Calculated properties

Q: What does VASP (PBE, half hole) give for H2N–Si–S–Si–OH dimers at +0.5% strain?
A: The N 1s XPS peak shift is 0.19 eV.

Q: What does Quantum ESPRESSO (PBE, equivalent core) give for the Si–NH–Si dimer with HO on the left and OCH3 on the right at −1% applied strain?
A: The N 1s XPS peak shift is -0.50 eV and the ΔBE(Si 2p, right atom) is 1.65 eV.